SiGe (110)/RbDyS2 (11-20) stack
functional: r2SCAN+rVV10
ideal work of separation: 0.97 J/m²
shortest interatomic distance across the interface: 2.21 Å
interface dipole Δ: 2.15 eV

InSbS3 [Pnma], inner-shell 2p electrons of S atoms, reference: 2H-TaS2, in space group 194
functional: r²SCAN
core-level-to-VBM binding energy difference: 160.42 eV
chemical shift of the core level: -0.39 eV
initial-state core-level shift: -0.58 eV
final-state contribution to the core-level shift: 0.19 eV

BiF3 (100)/KPrO2 (0001)
functional: r2SCAN+rVV10 with HSE06 band edges
remark: 4f levels left out
valence band discontinuity ΔEv (positive if higher in the film): -2.75 eV

YHgTl [P-3m1]
functional: r²SCAN
small-sphere absorption in water over the 400–700 nm range: 12 μm²/μm³
small-sphere absorption in water over the 700–1350 nm range: 2.7 μm²/μm³

Ru3Be17 [Im-3]
functional: r²SCAN
density of states at the Fermi level: 0.14 per eV per atom

Al3AsSe3 [Cm]
functional: r2SCAN+rVV10
electron effective mass along the b axis: 0.29 mₑ
conduction-band effective mass at 6° from the c axis: 0.36 mₑ
mn* at 6° to the bc-plane normal: 0.57 mₑ

Sr2Pt4Si2As [I-4m2]
functional: r²SCAN
G: 43.4 GPa
Young's modulus: 116 GPa
Poisson ratio: 0.33
crystal density: 10.1 g/cc
bulk modulus −V(∂P/∂V): 113 GPa
universal elastic anisotropy index: 0.63

Sr5O(AsO4)3 [P63/m]
functional: r²SCAN
principal EFG component Vzz at the As site: 0.92 ×10²¹ V/m²
asymmetry parameter of the electric field gradient at As: 0.00
unsigned quadrupole coupling constant (QCC) of As: 6.88 MHz
highest zero-field quadrupole resonance frequency of the As nuclei: 3.44 MHz

HZO [I41md]
functional: r2SCAN shifted to the HSE06 gap
zero-frequency electronic refractive index: 2.04
electronic dielectric constant: 4.16
real refractive index (589 nm): 2.08
long-wavelength birefringence: 0.108
birefringence at 589 nm: 0.112
Abbe coefficient: 39

lithium aluminum selenide [Cm]
functional: PET-MAD-S 1.6 (machine-learned potential)
ΔE relative to the I-42d configuration: 133.6 meV atom⁻¹

K3Ca2OsO6 [C2/m]
functional: r²SCAN
site-averaged Os spin moment (incl. induced contributions): 3 μ_B

Si2Te2I [P-1], 2D sheet, 2-layer-thick film
functional: HSE06+D3
cleaving energy: 0.13 J/m²